Within hybrid DFT (HSE06), ZnAl₅ [P-1] (remark: doubtful: the cells may differ in a second way, such as a distortion that only some of them made, so their differences needn't come from the stated change) is found to have a density of states within about 0.2 eV of the Fermi level of 0.321 states/eV per atom.